Task: estimate the r2SCAN with HSE06's shift result for amorphous Hf₀.₇₄Al₀.₂₆OxNy (N/(N+O) = 0.34) (remark: a learned potential made the glass).
Answer: theoretical Tauc gap 3.857 eV and refractive index at 633 nm 2.261

Task: estimate the r2SCAN with HSE06's shift result for amorphous Al78P22 oxide (remark: a learned potential made the glass).
Answer: theoretical Tauc gap 6.248 eV and refractive index at 633 nm 1.605

Task: estimate the r2SCAN with HSE06's shift result for amorphous Si52B48 oxide (remark: a learned potential made the glass).
Answer: theoretical Tauc gap 8.29 eV and refractive index at 633 nm 1.463

Q: What does r2SCAN with HSE06's shift give for amorphous Si₀.₇₁Mg₀.₂₉O₁.₇₁ (remark: a learned potential made the glass)?
A: The theoretical Tauc gap is 6.35 eV and the refractive index at 633 nm is 1.537.